Computed values

Formula	Space group	Theory	Result
Y2Pd6P	Fm-3m	r2SCAN meta-GGA	energy above hull (E$_{hull}$) 62 meV per atom; atomization energy per atom 4.91 eV atom⁻¹; total DOS at the Fermi energy 0.39 per eV per atom; unrenormalized Sommerfeld coefficient γ$_0$ 8.19 mJ/(mol K²); crystal density 8.93 g/cm3
orthorhombic VNiB$_3$	Cmcm	r2SCAN meta-GGA	energy above hull (E$_{hull}$) 0.0 meV per atom; atomization energy per atom 6.15 eV atom⁻¹; total DOS at the Fermi energy 0.37 per eV per atom; unrenormalized Sommerfeld coefficient γ$_0$ 4.30 mJ/(mol K²); crystal density 6.02 g/cm3
orthorhombic ordered Hf$_{0.5}$Zr$_{0.5}$Ir	Cmcm	r2SCAN meta-GGA	energy above hull (E$_{hull}$) 49 meV per atom; atomization energy per atom 7.56 eV atom⁻¹; total DOS at the Fermi energy 0.31 per eV per atom; unrenormalized Sommerfeld coefficient γ$_0$ 1.46 mJ/(mol K²); crystal density 15.01 g/cm3; DFT+SOC formation energy -0.974 eV atom⁻¹
orthorhombic Hf$_5$Fe$_6$Al	Immm	r2SCAN meta-GGA	energy above hull (E$_{hull}$) 143 meV per atom; atomization energy per atom 5.42 eV atom⁻¹; total DOS at the Fermi energy 0.23 per eV per atom; unrenormalized Sommerfeld coefficient γ$_0$ 6.5 mJ/(mol K²); crystal density 11.9 g/cm3; DFT+SOC formation energy -0.149 eV atom⁻¹
orthorhombic Mn$_3$Ru$_4$Al	Pmmm	r2SCAN meta-GGA	energy above hull (E$_{hull}$) 21 meV per atom; atomization energy per atom 5.09 eV atom⁻¹; total DOS at the Fermi energy 0.57 per eV per atom; unrenormalized Sommerfeld coefficient γ$_0$ 10.80 mJ/(mol K²); crystal density 9.28 g/cm3
Zr6PtSe2	P-62m	r2SCAN meta-GGA	energy above hull (E$_{hull}$) 50 meV per atom; atomization energy per atom 5.92 eV atom⁻¹; total DOS at the Fermi energy 0.41 per eV per atom; unrenormalized Sommerfeld coefficient γ$_0$ 8.64 mJ/(mol K²); crystal density 8.23 g/cm3; DFT+SOC formation energy -0.932 eV atom⁻¹
hexagonal Zr$_2$Mn$_3$Si	P6$_3$/mmc	r2SCAN meta-GGA	energy above hull (E$_{hull}$) 68 meV per atom; atomization energy per atom 4.69 eV atom⁻¹; total DOS at the Fermi energy 0.62 per eV per atom; unrenormalized Sommerfeld coefficient γ$_0$ 8.82 mJ/(mol K²); crystal density 6.39 g/cm3
tetragonal Rh$_2$InSn	P4/mmm	r2SCAN meta-GGA	energy above hull (E$_{hull}$) 83 meV per atom; atomization energy per atom 4.55 eV atom⁻¹; total DOS at the Fermi energy 0.44 per eV per atom; unrenormalized Sommerfeld coefficient γ$_0$ 4.20 mJ/(mol K²); crystal density 10.94 g/cm3; DFT+SOC formation energy -0.415 eV atom⁻¹
orthorhombic La$_3$Rh$_2$Ga$_9$	Immm	r2SCAN meta-GGA	energy above hull (E$_{hull}$) 63 meV per atom; atomization energy per atom 4.17 eV atom⁻¹; total DOS at the Fermi energy 0.35 per eV per atom; unrenormalized Sommerfeld coefficient γ$_0$ 11.3 mJ/(mol K²); crystal density 7.71 g/cm3
monoclinic Sr$_2$Pd$_6$GaSi	C2/m	r2SCAN meta-GGA	energy above hull (E$_{hull}$) 72 meV per atom; atomization energy per atom 4.25 eV atom⁻¹; total DOS at the Fermi energy 0.31 per eV per atom; unrenormalized Sommerfeld coefficient γ$_0$ 7.3 mJ/(mol K²); crystal density 7.41 g/cm3
Ca2Rh4InGe3	P-4m2	r2SCAN meta-GGA	energy above hull (E$_{hull}$) 52 meV per atom; atomization energy per atom 4.74 eV atom⁻¹; total DOS at the Fermi energy 0.42 per eV per atom; unrenormalized Sommerfeld coefficient γ$_0$ 9.9 mJ/(mol K²); crystal density 7.38 g/cm3
monoclinic BaNi$_2$In$_2$	C2/m	r2SCAN meta-GGA	energy above hull (E$_{hull}$) 107 meV per atom; atomization energy per atom 3.51 eV atom⁻¹; total DOS at the Fermi energy 0.61 per eV per atom; unrenormalized Sommerfeld coefficient γ$_0$ 7.15 mJ/(mol K²); crystal density 7.07 g/cm3